Simulation summary

TiMnRhSn (F-43m) was studied in optB88-vdW, where its unit cell volume equals 239.2 Å³ and its number of atoms in the cell equals 16. Within rVV10, AlB₂N₃ (P6₃/m) is found to have a unit cell volume (Z = 2) of 128.4 Å³. Within r2SCAN+rVV10, Y₃ZrO (Pm3̄m) is found to have a unit cell volume (Z = 1) of 115.2 Å³ and a volume per atom of 23.05 Å³. Within DFT-HSE06, KLi2PS4 (I-42m) is found to have a unit cell volume (16 atoms) of 345.0 Å³. Within DFT-PBEsol, Mg2PbSiAs4 (I-4) is found to have a unit cell volume (Z = 2) of 417.0 Å³. Within DFT-PBE, CdHgTe₂ (P4̄m2) is found to have a unit cell volume of 146.4 Å³ and a number of formula units Z of 1. Within SevenNet-l3i5 (machine-learned potential), BaSrTiSnO₆ (I4̄) is found to have a unit cell volume of 269.5 Å³, a number of formula units Z of 2 and a volume per atom of 13.48 Å³. HfTiSi₂ (P2₁/m) was studied in DFT (LDA), where its unit cell volume (8 atoms) equals 123.0 Å³. (C₃NSCl₃)₂(Cl₂) (P1̄) was studied in r2SCAN+D4, where its unit cell volume (18 atoms) equals 379.1 Å³ and its volume per atom equals 21.06 Å³. In3VO7 (R3m) was studied in PET-MAD-S 1.6+D3(BJ) (machine-learned potential), where its unit cell volume (hexagonal axes) equals 482.0 Å³ and its number of formula units Z equals 3. Within DFT-PBEsol, BaS₃ (Aea2) is found to have a unit cell volume (Z = 4) of 432.1 Å³. Within DFT-r2SCAN, RbNaSc₂S₄ (P6̄m2) is found to have a unit cell volume of 178.3 Å³ and a number of atoms in the cell of 8. Within DFT (LDA), Mg₂CdZn₂S₅ (R3m) is found to have a unit cell volume (hexagonal axes, 30 atoms) of 637.0 Å³. Within PET-OMAD-S (machine-learned potential), Zr₂AuC (P6₃/mmc) is found to have a unit cell volume of 132.4 Å³, a number of formula units Z of 2 and a volume per atom of 16.55 Å³. Within DFT-r2SCAN, hexagonal MnNiGe (P6₃/mmc) is found to have a unit cell volume of 78.42 Å³ and a number of formula units Z of 2. Within CHGNet 0.3.0 (machine-learned potential), MnCuF₄ (Cmmm) is found to have a unit cell volume (12 atoms) of 150.8 Å³.